Formula  Space group  Method  Magnetocrystalline anisotropy constant [MJ/m³]  Magnetocrystalline energy [meV per magnetic atom]
HfMnSb  Pnma  r2SCAN + spin-orbit coupling  0.81  0.29